Calculations on a K_Ba center in Ba₂Ga₆O₁₁ (space group Pnnm) (Wyckoff site 4g, x = 0.03, y = 0.15, z = 0) with hybrid DFT (HSE06) (remark: further charges may be stable) yield a transition level above valence band (0/-1) of 0.74 eV and a transition level below conduction band (0/-1) of 3.79 eV. Calculations on a V_W center in double perovskite barium magnesium tungstate with r2SCAN with HSE06 band edges yield a transition level above valence band (-2/-5) of 2.69 eV and a transition level below conduction band (-2/-5) of 1.63 eV. Calculations on Ca vacancy in CaAgBi (space group P63mc) with hybrid DFT (HSE06) yield a transition level above valence band (0/-1) of 0.00 eV, a transition level below conduction band (0/-1) of 0.13 eV, a transition level above valence band (-1/-2) of 0.02 eV and a transition level below conduction band (-1/-2) of 0.11 eV. With r2SCAN with HSE06 band edges, we obtain for Al on Si's site in BaSr2MgSi2O8 (space group P-3m1) a transition level above valence band (+1/0) of 0.08 eV, a transition level below conduction band (+1/0) of 6.58 eV, a transition level above valence band (0/-1) of 1.17 eV and a transition level below conduction band (0/-1) of 5.49 eV. With PBE0, we obtain for a nearest-neighbor Sr_Hf–Si_Hf pair in HfO₂ (hafnia) (space group Pca2₁) (remark: the host may rearrange around Si_Hf–Sr_Hf(0)) a transition level above valence band (0/-2) of 2.01 eV. Calculations on Sn on In's site in CuAu-I ordered InGaAs2 (space group P-4m2) with hybrid DFT (HSE06) yield a transition level above valence band (+1/0) of 0.70 eV and a transition level below conduction band (+1/0) of 0.00 eV. Calculations on interstitial Cd in MgCdTe2 (space group Cm) with r2SCAN+rVV10 with HSE06 band edges (remark: further charges may be stable) yield a transition level above valence band (+2/+1) of 1.61 eV, a transition level below conduction band (+2/+1) of 0.78 eV, a transition level above valence band (+1/0) of 1.79 eV and a transition level below conduction band (+1/0) of 0.60 eV. With r2SCAN with HSE06 band edges, we obtain for F on O's site in BaGa4O7 (space group Pmn21) (site 4b at 0.13 0.72 0.86) a transition level above valence band (+1/-1) of 3.92 eV and a transition level below conduction band (+1/-1) of 0.66 eV.